Zr2Fe3Ge [P63/mmc] by r2SCAN -> constant-volume heat capacity (Cv, 50 K) 25.8 J/(mol K), constant-volume heat capacity (Cv, 100 K) 83.4 J/(mol K), constant-volume heat capacity (Cv, 200 K) 127.2 J/(mol K), constant-volume heat capacity (Cv, 298 K) 138.6 J/(mol K), constant-volume heat capacity (Cv, 600 K) 147.0 J/(mol K), constant-volume heat capacity (Cv, 1000 K) 148.8 J/(mol K)